## PtCu3Te2I3 (P-3m1, No. 164)
DFT-HSE06 results
calculated band gap: 1.04 eV

## Cs3NaO2 (R-3m)
r²SCAN+rVV10 with independent particles and r²SCAN+rVV10's gap, where absorption reaches 1 per μm results
remark: by direct transitions alone, 0.33 eV above the indirect gap
photon energy at which absorption reaches 1 per μm: 1.46 eV